rocksalt LuS
functional: DFT (r2SCAN)
volume of the unit cell (Z = 4): 154.0 Å³

Ru2Cu [I4/mmm, no. 139]
functional: HISS
cell volume V: 76.96 Å³
number of atoms in the cell: 6

Ta2VCo6Ni3 [R3m, no. 160]
functional: DFT-PBEsol
volume of the unit cell (hexagonal axes): 407.2 Å³
number of atoms in the cell: 36

C7NH3Se [P1]
functional: PET-OMat-S+D3(BJ) (machine-learned potential)
unit-cell volume: 274.2 Å³
number of formula units Z: 2

ordered Al0.5In1.5O3 [R3, no. 146]
functional: DFT (LDA)
unit cell volume (hexagonal axes, 30 atoms): 340.2 Å³

ThVN3 [Pmc2_1, no. 26]
functional: DFT (r2SCAN)
volume of the conventional unit cell (Z = 2): 119.6 Å³

LiRuSe3 [R-3, no. 148]
functional: DFT-PBEsol
conventional cell volume (hexagonal axes): 571.7 Å³
number of atoms in the cell: 30
volume per atom: 19.06 Å³

Pb2NbRuO6 [P4/mmm, no. 123]
functional: DFT-PBE
unit-cell volume: 131.1 Å³
number of atoms in the cell: 10
volume per atom: 13.11 Å³

Mg3ZnO4 [Cmmm, no. 65]
functional: DFT-PBE
unit cell volume: 155.9 Å³
number of formula units Z: 2

CaMgLaPt2 [F222, no. 22]
functional: SCAN+rVV10
cell volume V (20 atoms): 456.1 Å³

GdRh [Pm-3m]
functional: r2SCAN+D3
unit-cell volume: 40.16 Å³
number of formula units Z: 1
volume per atom: 20.08 Å³

ordered In0.5Ga0.5As0.5Sb0.5 [P3m1, no. 156]
functional: SevenNet-l3i5 (machine-learned potential)
cell volume (4 atoms): 118.7 Å³

Mg2PdO4 [Cmmm, no. 65]
functional: DFT (LDA)
volume of the conventional unit cell: 146.4 Å³
number of atoms in the cell: 14
volume per atom: 10.46 Å³

PtGeS2Se [C2/m, no. 12]
functional: r2SCAN+rVV10
unit cell volume: 452.3 Å³
number of formula units Z: 4

ScCu3P2 [P-3m1, no. 164]
functional: DFT-PBEsol
unit cell volume (Z = 1): 80.86 Å³
volume per atom: 13.48 Å³

PbZrO3 [I4/m, no. 87]
functional: DFT-PBE
cell volume (40 atoms): 718.8 Å³

Ge2STe [R-3m]
functional: DFT-PBEsol
conventional cell volume (hexagonal axes): 532.7 Å³
number of atoms in the cell: 24

W2Cr2P3N [P3m1, no. 156]
functional: PET-OMat-S (machine-learned potential)
conventional cell volume: 101.1 Å³
number of atoms in the cell: 8

TiWN2 [R3m, no. 160]
functional: DFT (r2SCAN)
volume of the conventional unit cell (hexagonal axes): 118.0 Å³
number of atoms in the cell: 12

Ca2In2S5 [P-3m1]
functional: HSE06+D3
unit cell volume: 227.1 Å³
number of atoms in the cell: 9

ordered Ge0.5Si0.5H [P3m1, no. 156]
functional: DFT (r2SCAN)
unit cell volume (4 atoms): 71.52 Å³

Ta3Co2NiB [Fd-3m, no. 227]
functional: DFT-PBE
unit-cell volume: 1485 Å³
number of formula units Z: 16
volume per atom: 13.26 Å³

K2Si2O5 [Cc, no. 9]
functional: AM05
unit cell volume: 1704 Å³
number of formula units Z: 12

Zn3Se2S [Imm2, no. 44]
functional: Stillinger-Weber (force field)
unit cell volume (12 atoms): 262.6 Å³

Cs6Cr2O7 [P2_1/c, no. 14]
functional: hybrid DFT (HSE06)
unit cell volume: 709.2 Å³
number of formula units Z: 2

W7MoSe16 [P-6m2, no. 187]
functional: r2SCAN+rVV10
volume of the unit cell: 496.1 Å³
number of formula units Z: 1

CrCo [R-3m, no. 166]
functional: MEAM (force field)
cell volume V (hexagonal axes): 67.93 Å³
number of formula units Z: 3

Cs2InBiBr6 [Fm-3m, no. 225]
functional: DFT (r2SCAN)
volume of the conventional unit cell (40 atoms): 1646 Å³

HfTaGaC [P-3m1, no. 164]
functional: DFT (r2SCAN)
cell volume: 121.0 Å³
number of formula units Z: 2

RuCoNiAl6 [P3m1, no. 156]
functional: MACE-MPA-0 (machine-learned potential)
cell volume (9 atoms): 141.4 Å³
volume per atom: 15.71 Å³

ordered Ga0.5Al0.5Sb [R3m, no. 160]
functional: DFT (r2SCAN)
cell volume V (hexagonal axes): 350.1 Å³
number of atoms in the cell: 12

monoclinic CuF2 [P2_1/c, no. 14]
functional: vdW-DF2
volume of the unit cell: 76.32 Å³
number of formula units Z: 2
volume per atom: 12.72 Å³